First-principles data

Formula; Space group; Functional; Result
Tl4CrBr7; C2/m; r²SCAN+U+rVV10; "plasma frequency 1.25 eV; rms Fermi velocity 3.41 ×10⁵ m/s; resistivity times mean free path 127 ×10⁻¹⁶ Ω m²; lowest plasma frequency 0.53 eV; highest plasma frequency 1.95 eV; resistivity times mean free path along best axis 62.7 ×10⁻¹⁶ Ω m²"
Hf3Ag; Pm-3n; DFT-r2SCAN; "plasma frequency 4.06 eV; rms Fermi velocity 3.74 ×10⁵ m/s; resistivity times mean free path 12.1 ×10⁻¹⁶ Ω m²"